DFT results

- Cs2TlVSe4 (space group Fddd): r2SCAN+rVV10 magnetic moment 0.00 μB per formula unit
- Ba3Al3As5 (space group R-3c): r2SCAN+rVV10 magnetic moment 0.00 μB per formula unit
- Ba3HfTiMnO9 (space group P3m1): HSE06 (remark: another spin order may be lower) magnetic moment 3.0 μB per formula unit
- LiCaBi (space group P-62m): HSE06 magnetic moment 0.00 μB per formula unit
- CsInSiO4 (space group R3): r2SCANh magnetic moment 0.00 μB per formula unit
- VZrPtSe6 (space group P3m1): r2SCAN+rVV10 (remark: another spin order may be lower) magnetic moment 1.22 μB per formula unit
- CoGa2O4 (space group Imma): LDA (remark: in its own antiferromagnetic order) magnetic moment 0.00 μB per formula unit
- L10 iron platinum: r²SCAN magnetic moment 3.6 μB per formula unit
- BaB4O7 (space group P21212): r²SCAN magnetic moment 0.00 μB per formula unit
- Ba3Si6O9N4 (space group P3): r²SCAN magnetic moment 0.00 μB per formula unit
- NbReSe2Te2 (space group P3m1): optB88-vdW magnetic moment 0.00 μB per formula unit
- Co2PtNi (space group Pmmm): LDA (VWN) (remark: another spin order may be lower) magnetic moment 4.47 μB per formula unit